Simulation summary

Calculations on LiCaAlF6 (space group P312) with PBEsol yield a configurational energy (P-31c ordering taken as zero) of 0.692 meV/atom.